First-principles data

| Formula | Space group | Theory | Result | measured |
|---|---|---|---|---|
| ordered W0.5Mo0.5Se2 | P-3m1 | r²SCAN+rVV10 | percent change in lattice parameter a per 1% change in volume 0.12; axial strain εc (%) at a volume strain of 1% 0.76 | - |
| Fd-3m Si(111) on P63/mmc GaSe(0001) | - | r²SCAN+rVV10 with HSE06 band edges | valence band offset (Si relative to GaSe) 0.408 eV; conduction band offset (Si relative to GaSe) -0.270 eV | the interface of Si with GaSe: valence band offset = 0.74 eV (in size), conduction band offset = 0.2 eV (GaSe's edge is the higher, amorphous Si on cleaved GaSe, photoemission) |